First-principles data

WS$_2$ (dopant: Nb, doping density: 10^20.43/cm³, growth: 1100 °C at anion share 0.85) by VASP (PBEsol with hybrid band edges) → log₁₀(p/cm⁻³) 20.43, chemical potential excess over saturation -0.0725 eV